Simulation summary

| crystal | space group | functional | remark | result |
|---|---|---|---|---|
| WMoS4 | P-6m2 | PBE+D3(BJ) | - | unit cell volume 104.0 Å³; number of formula units Z 1 |
| BeK2Br4 | No. 11 | r2SCAN | - | unit cell volume (14 atoms) 437.2 Å³ |
| Tl2Pt3Sr | No. 191 | HSEsol+SOC | - | unit cell volume 125.4 Å³; number of atoms in the cell 6 |
| MnSc2S | No. 63 | PET-OMat-S (machine-learned potential) | doubtful: it relaxed to a cell whose proportions differ from the given one's by over 8% | unit cell volume (16 atoms) 286.4 Å³ |
| V4YSi2 | No. 136 | PBE | - | unit cell volume (14 atoms) 223.2 Å³ |
| Ni6CoIrSi8 | No. 6 | GFN1-xTB (tight binding) | doubtful: it relaxed to a cell whose proportions differ from the given one's by over 8% | unit cell volume 220.4 Å³; number of atoms in the cell 16 |
| Sn3SiC4 | No. 215 | PBE | - | unit cell volume 117.5 Å³; number of formula units Z 1; volume per atom 14.68 Å³ |
| GaCu6La2 | No. 164 | PET-MAD-S 1.6 (machine-learned potential) | - | unit cell volume (9 atoms) 153.7 Å³ |